post-perovskite MgGeO3 in Cmcm by DFT-r2SCAN → Fröhlich coupling constant α for electrons 1.69, electron-polaron binding energy Eb 132 meV, polaron mass for electrons 0.43 m_0, Fröhlich α (holes) 4.26, Eb (hole polaron) 349 meV, polaronic hole mass 6.0 m_0
Ba3Bi2MgO9 in P-3m1 by DFT-r2SCAN → magnitude of e²qQ/h at the Mg site 0.277 MHz, Mg NQR frequency ν_NQR (highest line) 0.083 MHz
YFeC in P42/mmc by DFT-PBEsol → density 5.82 g/cc, energy relative to competing phases 83 meV/atom, DOS at the Fermi level 0.86 per eV per atom
GaAlNAs in R3m, constrained to the GaAlNP lattice by PET-OMAD-S (machine-learned potential) → lowest q = 0 optical phonon frequency ν_opt (minus sign if imaginary) 51.81 cm-1
WRuCoNi in Pmmm, +1% biaxial strain parallel to (001) by DFT-PBEsol → near-Fermi-level density of states (DOS, window half-width ≈ 0.2 eV) 0.716 states/eV per atom, mean Fermi velocity ⟨vF⟩ 2.778 10⁵ m/s, spin polarization near the Fermi level -29.42 %, highest spin magnetic moment among all atomic sites 0.555 μB, elastic strain energy 3.912 meV/atom, average in-plane stress (tensile positive) 4.816 GPa
zinc nitride in Fmmm, -3.6% [001] uniaxial strain by DFT (LDA) → near-Fermi-level density of states (DOS, window half-width ≈ 0.2 eV) 0.062 states/eV per atom
Au₁₂Zn₃In in P4/mmm by DFT-r2SCAN → Au 5d projected DOS at the Fermi level (states/eV per Au atom) 0.090, Zn 3d projected DOS at the Fermi level (states/eV per Zn atom) 0.003, In 5s projected DOS at the Fermi level (states/eV per In atom) 0.12, In 5p projected DOS at the Fermi level (states/eV per In atom) 0.47
zeta-dimanganese nitride, dilute-limit Si incorporation by DFT-r2SCAN (remark: it replaces Mn) → enthalpy of solution at saturation 2.31 eV, change in volume on solute incorporation 1.7 Å³ per solute atom